DFT results

* Y3Ni2Ga9 [Immm], (011) face: r2SCAN (remark: on (011), next to Ga and Y) barrier to splitting gaseous H2 in r2SCAN 0.12 eV, barrier to splitting adsorbed H2 in r2SCAN 0.35 eV, transition-state energy for splitting H2 in r2SCAN 0.12 eV, energy of H2's fragments side by side in r2SCAN -0.18 eV